PBEsol+D3(BJ) gives MgZnSn2As4 in I-4, No. 82 a lowest zone-centre optic mode frequency (negative when imaginary) of 52.29 cm⁻¹.

r²SCAN+rVV10 and r²SCAN predicts that Zn2P2Se6 in R-3, No. 148 has an electron–LO-phonon coupling constant αe of 0.768, an electron polaron binding energy of 15 meV, an electron polaron effective mass of 0.23 m_e, an αh of 1.50, a hole-polaron binding energy Eb of 29 meV and a h⁺ polaron eff. mass of 1.0 m_e.

r2SCAN meta-GGA predicts that Ti3WCo2 in P4/mmm, No. 123 has an electric field gradient Vzz at W of 20.4 ×10²¹ V/m², an electric field gradient asymmetry η at the tungsten nucleus of 0.00, an electric field gradient Vzz at Co of -2.40 ×10²¹ V/m², an electric field gradient asymmetry η at the cobalt nucleus of 0.00, an abs(CQ) for Co of 24.4 MHz and a highest pure quadrupole resonance frequency of cobalt of 5.23 MHz.

r²SCAN+rVV10 predicts that Sr2Hf3S8 in C2/m, No. 12 has a one-dimensional rms displacement of Sr atoms at 0 K of 0.044 Å, a one-dimensional rms displacement of Hf atoms at 0 K of 0.035 Å and a one-dimensional rms displacement of S atoms at 0 K of 0.052 Å.

r2SCAN meta-GGA predicts that Sc3Ir2Cu in Cmmm has an elastic constant C11 of 240 GPa, an elastic constant C12 of 90.0 GPa, an elastic constant C13 of 103 GPa, an elastic constant C22 of 243 GPa, an elastic constant C23 of 103 GPa and an elastic constant C33 of 241 GPa.

r2SCAN meta-GGA predicts that shimazakiite-4O (Ca2B2O5) (remark: without LO-TO splitting) has a highest optical phonon frequency at Γ of 1471 cm⁻¹.

r2SCAN meta-GGA predicts that Ag4Au5 in I4/mmm, No. 139 has an unscreened free-carrier plasma energy ħω_p of 7.44 eV, a lowest bare plasma energy over all polarisations of 7.36 eV, a plasmonic quality factor −ε1/ε2 at 633 nm of 6.3, a fraction of incident sunlight absorbed by an opaque specimen of 17 %, a VLT (10 nm film) of 63 % and a hyperbolic bandwidth of 0.00 eV.

r2SCAN meta-GGA gives Y2PtAu in Pmc21 a plasma frequency of 3.43 eV, an rms band velocity at the Fermi level of 4.34 ×10⁵ m/s, a λ × ρ0 of 19.1 ×10⁻¹⁶ Ω m², a lowest plasma frequency ωp of 3.06 eV, an ωp,max of 3.97 eV and a resistivity scaling figure of merit ρλ for the best axis of 14.0 ×10⁻¹⁶ Ω m².

r2SCAN meta-GGA gives Y3Pt2AuZn3 in P-62m an electric field gradient Vzz at Y of 2.88 ×10²¹ V/m², an electric field gradient asymmetry η at the yttrium nucleus of 0.74, an electric field gradient Vzz at Zn of -0.73 ×10²¹ V/m², an electric field gradient asymmetry η at the zinc nucleus of 0.89, an abs(CQ) for Zn of 2.17 MHz and a highest pure quadrupole resonance frequency of zinc of 0.584 MHz.

SevenNet-l3i5 (machine-learned potential) predicts that Ta3Cr2Mo4 in P-3m1, No. 164 (+2.25% uniaxial strain along [1-100]) has a total energy per atom referenced to zero strain of 2.483 meV per atom and a σ_uniaxial (tensile > 0) of 2.298 GPa.

r2SCAN meta-GGA predicts that CaPt2Sn2 in P21/m, No. 11 has an interband imaginary permittivity ε″ at 3 eV of 6.3 and an interband imaginary permittivity ε″ at 5 eV of 6.5.

r2SCAN meta-GGA gives the Ru2Sn3 (102) surface in P-4c2, No. 116 (terminated by a half layer of Sn over Sn and Sn) an electron work function of 4.38 eV.

HSE06 hybrid DFT predicts that InCrWO6 in P-31c, No. 163 has an optical dielectric constant of 4.80, a refractive index n of 2.19, a refractive index anisotropy (Δn) of 0.228, a sub-bandgap reflectance of 0.139 and an electronic dipole polarizability of 13.6 Å³ per formula unit.

r2SCAN meta-GGA gives Sc3AlO in Cmcm, No. 63 a plasma frequency of 3.30 eV, an rms band velocity at the Fermi level of 3.35 ×10⁵ m/s, a λ × ρ0 of 16.4 ×10⁻¹⁶ Ω m², a lowest plasma frequency ωp of 1.54 eV, an ωp,max of 4.90 eV and a resistivity scaling figure of merit ρλ for the best axis of 8.09 ×10⁻¹⁶ Ω m².

r²SCAN+DMFT at 600 K with a fixed double counting predicts that Zr2CrGe2 in P4/mbm, No. 127 (double counting: fixed, bands: r2scan, kelvin: 600) has a magnetic-ion contribution to the states at the poorer edge of the DMFT gap (0 if there is no gap or a wide band sets it) of 0.00 %.

DFT (PBEsol) gives ScZrIr2 in C2/m, No. 12 a near-Fermi-level density of states (DOS, window half-width ≈ 0.4 eV) of 0.582 states/eV per atom and a highest Gamma-point phonon wavenumber of the calculated cell of 277.3 cm⁻¹.

HSE06 hybrid DFT predicts that vimsite (CaB2O2(OH)4) has a theoretical minimum direct energy gap of 7.76 eV and a theoretical energy gap including spin-orbit interaction of 7.59 eV.

MS2 predicts that VGe2 in P6222, No. 180 (+2% biaxial strain in the (0001) plane) has a mean atomic volume of 14.8 Å3/atom.

DFT (PBEsol) gives In4AlP3Sb2 in Imm2 (remark: without LO-TO splitting) a highest optical phonon frequency at Γ of 356 cm⁻¹.

HSE06 hybrid DFT gives InAl3N2As2 in Cmm2, No. 35 (on the lattice of InGa3N2As2) a near-Fermi-level density of states (DOS, window half-width ≈ 0.2 eV) of 0.100 states/eV per atom.

mTASK predicts that CdSiP2 chalcopyrite has a conduction-band effective mass of 0.35 m_e.

r²SCAN+U, at the ground state's structure predicts that Li2SrSiO4 in Ama2, No. 40 has an estimated EC − E_5d(Ce³⁺) of 1.38 eV.

WC predicts that CrTe2 in C2/m, No. 12 (spins up-up-down) has a near-Fermi-level density of states (DOS, window half-width ≈ 0.4 eV) of 0.570 states/eV per atom, a spin polarization around the Fermi energy of 15.44 % and a largest single-site spin moment (m_max) of 2.631 Bohr magnetons.

r2SCAN meta-GGA gives Sr3SF3 in R-3, No. 148 an averaged Sr self-IFC of 96 N/m, an averaged S self-IFC of 89 N/m and an averaged F self-IFC of 59 N/m.

HISS predicts that a (10-10) film of BaCa3Pd (about 14 Å thick (on the ordered crystal's own axes)) has a theoretical bandgap energy of 0.00 eV.

r²SCAN with HSE06 band edges gives Fe substituting for Si in β-Si3N4 (in the growth that favours it most) a formation energy (EF = Eg/2) of 1.78 eV.

HSE06 hybrid DFT predicts that C substituting for Zn in glassy In–Ga–Zn–O (14.3 at.% In, 14.3 at.% Ga, 14.3 at.% Zn and 57.1 at.% O) (remark: this method failed its lab check; a learned potential made the glass; often metastable) has a SD of the (+2/0) level above EV over sites of 0.18 eV.

r2SCAN meta-GGA predicts that Ca4PtAu2 in R-3m, No. 166 has an unscreened free-carrier plasma energy ħω_p of 3.33 eV, a lowest plasmon excitation energy of 2.44 eV, a width Δ(ħω) of the transparency band above the plasmon of 0.00 eV, a plasmonic quality factor −ε1/ε2 at 633 nm of 1.3, a fraction of incident sunlight absorbed by an opaque specimen of 35 % and a VLT (10 nm film) of 61 %.

r2SCAN meta-GGA predicts that YZnSbO in P4/nmm has a Pugh's ductility index (B/G) of 2.42, a longitudinal wave speed cL of 4.29 km/s, a S-wave velocity VS of 2.21 km/s, an average acoustic velocity of 2.48 km/s, a ΘD of 274 K and a κ_min of 0.67 W m⁻¹ K⁻¹.

HSE06 + SOC predicts that BaAg2Se2 in P-3m1, No. 164 has a thermopower S (undoped, a direction, 900 K) of -538 μV/K and a thermoelectric power of the undoped crystal parallel to the c axis at 900 K of -544 μV/K.

r²SCAN+rVV10 gives Sc2Co3PtAg2 in Fmmm, No. 69 a magnetic moment of 0.36 μB per atom.

r²SCAN+rVV10 predicts that kagome metal KV3Sb5 has a volume-specific absorption cross-section σ_abs/V of a small sphere in H₂O (400–700 nm) of 12 μm²/μm³ and a volume-specific absorption cross-section σ_abs/V of a small sphere in H₂O (700–1350 nm) of 5.2 μm²/μm³.